{"compound": "triclinic KInPuCl5", "space_group": "P-1", "method": "r2SCAN+rVV10", "volume of the unit cell [Å³]": 496.5, "number of formula units Z": 2}
{"compound": "tetragonal CaNiRuGe2", "space_group": "I-4m2", "method": "vdW-DF3-opt1", "unit cell volume (Z = 2) [Å³]": 168.5}
{"compound": "orthorhombic Nb5Al", "space_group": "Cmmm", "method": "r2SCAN+D3(BJ)-ATM", "unit cell volume [Å³]": 209.6, "number of atoms in the cell": 12}
{"compound": "triclinic CuNiF6", "space_group": "P-1", "method": "r2SCAN+U", "volume of the conventional unit cell (8 atoms) [Å³]": 85.92}
{"compound": "orthorhombic Y2ThN", "space_group": "Immm", "method": "r2SCAN+rVV10", "cell volume V [Å³]": 194.6, "number of atoms in the cell": 8, "volume per atom [Å³]": 24.33}
{"compound": "tetragonal AgBiOTe", "space_group": "P4/nmm", "method": "r²SCAN", "cell volume [Å³]": 169.9, "number of atoms in the cell": 8}
{"compound": "Ni19Si12", "space_group": "C2", "method": "r²SCAN", "volume of the conventional unit cell [Å³]": 706.2, "number of atoms in the cell": 62}
{"compound": "orthorhombic YZrNi2Si2", "space_group": "Pmn2_1", "method": "r²SCAN", "volume of the unit cell [Å³]": 190.8, "number of atoms in the cell": 12}
{"compound": "rhombohedral Li2BaMg2Si2", "space_group": "R-3m", "method": "r2SCAN+rVV10", "volume of the conventional unit cell (hexagonal axes, 21 atoms) [Å³]": 468.9, "volume per atom [Å³]": 22.33}
{"compound": "orthorhombic Sn3SO6", "space_group": "Cmcm", "method": "r2SCAN+rVV10", "unit cell volume (40 atoms) [Å³]": 657.1}
{"compound": "Fe2AsSe3", "space_group": "Pm", "method": "r²SCAN", "unit cell volume (Z = 1) [Å³]": 98.82}
{"compound": "trigonal Ge2HgS2Te", "space_group": "P-3m1", "method": "PET-MAD-S 1.6 (machine-learned potential)", "conventional cell volume [Å³]": 134.7, "number of formula units Z": 1}